Simulation summary

When high-temperature O5V3 is calculated with DFT-r2SCAN, the density ρ is 4.78 g/cm³, the energy above the convex hull of competing phases is -5 meV per atom, the cohesive energy E_c is 6.20 eV atom⁻¹ and the DOS at E_F is 0.44 per eV per atom. Measurements on O5V3 (P2/c) find a density of 4.73 g/cm³. When Fe3O2F5 (C2221) is calculated with r2SCAN+U, the density ρ is 4.38 g/cm³.